Li2MgGeO4 in C2/m, monoclinic | rigid-ion Morse (force field) | volume of the unit cell (Z = 2): 142.3 Å³
MnHgTe2 in P-4m2, tetragonal | MACE-MPA-0 (machine-learned potential) (remark: not the ground state) | unit cell volume: 139.2 Å³ | number of atoms in the cell: 4 | volume per atom: 34.80 Å³
Cs2SeCl6 in Fm-3m, cubic | r2SCAN+rVV10 | cell volume: 1063 Å³ | number of formula units Z: 4
KAg2 in P63/mmc | r²SCAN | volume of the unit cell (Z = 4): 289.1 Å³
In6SbAs5 in Cm, monoclinic | PBEsol | unit cell volume (24 atoms): 710.3 Å³
LiCo2IO6 in R3, rhombohedral | MACE-MPA-0 (machine-learned potential) (remark: doubtful: it relaxed to a cell whose proportions differ from the given one's by over 8%) | unit-cell volume (hexagonal axes): 345.0 Å³ | number of atoms in the cell: 30
Zr2PdSi2 in Immm, orthorhombic | r2SCAN+SOC | volume of the unit cell: 169.8 Å³ | number of formula units Z: 2
ordered Ge0.5Si0.5S2 in I-4, tetragonal | r²SCAN | cell volume (12 atoms): 278.3 Å³ | volume per atom: 23.19 Å³
Cs2RbIn9 in I-4m2, tetragonal | PET-MAD-S 1.6 (machine-learned potential) | unit-cell volume (24 atoms): 838.0 Å³
Ru2CoNiSi8 in R3m, rhombohedral | PBE | cell volume (hexagonal axes, Z = 3): 507.2 Å³
Rb2AgVSe4 in Fddd, orthorhombic | r2SCAN+rVV10 | unit cell volume (Z = 8): 1928 Å³ | volume per atom: 30.12 Å³
PdAl2 in Fm-3m, cubic | PET-MAD-S 1.6 (machine-learned potential) | volume of the unit cell (12 atoms): 207.1 Å³ | volume per atom: 17.26 Å³
MgNi2Sn2 in P-3m1, trigonal | r²SCAN | cell volume (5 atoms): 86.10 Å³
Nb8Cu in I4/mmm, tetragonal | SevenNet-0 (machine-learned potential) | cell volume V (18 atoms): 319.0 Å³
Zr5TaSi4 in P4/m, tetragonal | r²SCAN | unit cell volume: 181.7 Å³ | number of atoms in the cell: 10
Cs2MnI6O18 in R-3 | PBE+U | unit cell volume (hexagonal axes): 1448 Å³ | number of formula units Z: 3